crystal; space group; method; absorptive part of the interband relative permittivity at 0.5 eV; absorptive part of the interband relative permittivity at 0.75 eV; absorptive part of the interband relative permittivity at 1 eV; absorptive part of the interband relative permittivity at 1.25 eV; absorptive part of the interband relative permittivity at 1.5 eV; absorptive part of the interband relative permittivity at 2 eV
Mg2ZnGa5; Pbam; r²SCAN; 165; 87; 65; 76; 48; 17